{"compound": "monoclinic Ag3Zn", "space_group": "#12", "method": "r²SCAN", "energy above hull [meV/atom]": 15, "cohesive energy [eV/atom]": 2.53, "states at Fermi level [per eV per atom]": 0.26, "unenhanced Sommerfeld coefficient [mJ/(mol K²)]": 2.44, "density [g/cm³]": 9.79}
{"compound": "tetragonal Zr2NiRhCu2In2", "space_group": "#115", "method": "r²SCAN", "energy above hull [meV/atom]": 30, "cohesive energy [eV/atom]": 4.70, "states at Fermi level [per eV per atom]": 0.62, "unenhanced Sommerfeld coefficient [mJ/(mol K²)]": 11.68, "density [g/cm³]": 8.93}
{"compound": "Na3Pd3In2", "space_group": "P-62m", "method": "r²SCAN", "energy above hull [meV/atom]": 28, "cohesive energy [eV/atom]": 2.91, "states at Fermi level [per eV per atom]": 0.39, "unenhanced Sommerfeld coefficient [mJ/(mol K²)]": 7.44, "density [g/cm³]": 6.49}
{"compound": "orthorhombic BaAg2GaSn", "space_group": "#44", "method": "r²SCAN", "energy above hull [meV/atom]": 34, "cohesive energy [eV/atom]": 3.15, "states at Fermi level [per eV per atom]": 0.33, "unenhanced Sommerfeld coefficient [mJ/(mol K²)]": 3.95, "density [g/cm³]": 7.15, "formation energy with spin-orbit coupling [eV/atom]": -0.379}
{"compound": "rhombohedral CuInO3", "space_group": "#160", "method": "r²SCAN", "energy above hull [meV/atom]": 85, "cohesive energy [eV/atom]": 4.12, "states at Fermi level [per eV per atom]": 0.34, "unenhanced Sommerfeld coefficient [mJ/(mol K²)]": 4.00, "density [g/cm³]": 6.67}
{"compound": "MoAl5", "space_group": "P321", "method": "r²SCAN", "energy above hull [meV/atom]": 0.0, "cohesive energy [eV/atom]": 4.19, "states at Fermi level [per eV per atom]": 0.21, "unenhanced Sommerfeld coefficient [mJ/(mol K²)]": 2.94, "density [g/cm³]": 4.22, "experimental value": "MoAl5 (phase not stated): density 3.981 g/cm³ (X-ray)"}
{"compound": "tetragonal Mo4Cr5", "space_group": "#139", "method": "r²SCAN", "energy above hull [meV/atom]": 121, "cohesive energy [eV/atom]": 4.32, "states at Fermi level [per eV per atom]": 0.27, "unenhanced Sommerfeld coefficient [mJ/(mol K²)]": 5.76, "density [g/cm³]": 8.39}
{"compound": "L12 ScRh3", "method": "r²SCAN", "energy above hull [meV/atom]": 0.0, "cohesive energy [eV/atom]": 5.73, "states at Fermi level [per eV per atom]": 0.87, "unenhanced Sommerfeld coefficient [mJ/(mol K²)]": 8.16, "density [g/cm³]": 9.93}
{"compound": "monoclinic Hf4Nb2C3P3", "space_group": "#15", "method": "r²SCAN", "energy above hull [meV/atom]": 16, "cohesive energy [eV/atom]": 7.08, "states at Fermi level [per eV per atom]": 0.26, "unenhanced Sommerfeld coefficient [mJ/(mol K²)]": 7.4, "density [g/cm³]": 9.77, "formation energy with spin-orbit coupling [eV/atom]": -1.136}
{"compound": "Zr3MnNi8", "space_group": "R3m", "method": "r²SCAN", "energy above hull [meV/atom]": 12, "cohesive energy [eV/atom]": 5.20, "states at Fermi level [per eV per atom]": 0.59, "unenhanced Sommerfeld coefficient [mJ/(mol K²)]": 16.7, "density [g/cm³]": 8.30}
{"compound": "ZrTi2Rh3", "space_group": "P4/mmm", "method": "r²SCAN", "energy above hull [meV/atom]": 28, "cohesive energy [eV/atom]": 6.06, "states at Fermi level [per eV per atom]": 0.67, "unenhanced Sommerfeld coefficient [mJ/(mol K²)]": 9.48, "density [g/cm³]": 8.75}
{"compound": "EuGd4N5", "space_group": "I4/mmm", "method": "r²SCAN", "energy above hull [meV/atom]": 3, "cohesive energy [eV/atom]": 5.86, "states at Fermi level [per eV per atom]": 0.38, "unenhanced Sommerfeld coefficient [mJ/(mol K²)]": 9.0, "density [g/cm³]": 9.13}